Simulation summary

Within r2SCAN, tetragonal Ca2Ni4Ga3Sn (space group P-4m2) is found to have a volume of 17 Å³ per atom.

rhombohedral ZrTi2Ni9 (space group R3m) was studied in r2SCAN, where its colour CIELAB (L*) equals 84, its colour CIELAB (a*) equals -2, its colour CIELAB (b*) equals 0.00 and its colour CIELAB (C*) equals 2.